- InGaP<sub>2</sub>(112) [zincblende (110)]/MoSe<sub>2</sub>(0001) heterojunction: r2SCAN+rVV10 with HSE06 band edges valence offset (film less substrate) -0.168 eV, conduction offset (film less substrate) 0.211 eV
- orthorhombic perovskite BaTiO<sub>3</sub>(010)/Mg<sub>2</sub>GeO<sub>4</sub>(110) heterojunction: r2SCAN+rVV10 with HSE06 band edges valence offset (film less substrate) 0.44 eV, conduction offset (film less substrate) -1.29 eV
- GeS(100)/RbCaF<sub>3</sub>(100) heterojunction: r2SCAN+rVV10 with HSE06 band edges valence offset (film less substrate) 3.46 eV, conduction offset (film less substrate) -3.57 eV
- trigonal SiO<sub>2</sub>(10-10)/AgInSe<sub>2</sub>(101) heterojunction: r2SCAN+rVV10 with HSE06 band edges valence offset (film less substrate) -3.46 eV, conduction offset (film less substrate) 3.52 eV